DFT results

formula & symmetry & theory & energy of the nonpolar reference structure relative to the polar phase [meV/atom] \\
\hline
Ru2As3P & Pm & DFT-r2SCAN & 531 \\